First-principles data

amorphous Te-Sb-Ge-Se (27 at.% Sb, 17 at.% Ge and 6 at.% Se, balance Te) by r²SCAN+rVV10 (remark: a learned potential made the glass; this method failed its lab check; its conductivities tend to be low) => κAF(100 K) 0.137 W m-1 K-1, κAF(150 K) 0.142 W m-1 K-1, κAF(200 K) 0.144 W m-1 K-1, κAF(250 K) 0.145 W m-1 K-1, κAF(400 K) 0.146 W m-1 K-1, κAF(500 K) 0.147 W m-1 K-1
R-phase BiFeO3 by the RPA on the spins' coupling (on r²SCAN+U's orbitals) => E_AFM − EFM (RPA) -190 meV per magnetic atom, RPA cation–anion–cation exchange constant -31.7 meV
Ba2CaB2S6 (C2/m) by hybrid DFT (HSE06) => calculated Eg 3.15 eV
CsZn3F9 (P6/mmm) by DFT (r2SCAN) => average QTAIM atomic volume of Cs 33.5 Å^3, average QTAIM atomic volume of Zn 7.5 Å^3, average QTAIM atomic volume of F 14.1 Å^3